DFT results

compound & symmetry & theory & theoretical gap of one spin [eV] \\
\hline
PuBr2F4 & P-1 & hybrid DFT (HSE06) & 1.93 \\
TaNiBa₂O₆ & Fm-3m, no. 225 & hybrid DFT (HSE06) & 4.21 \\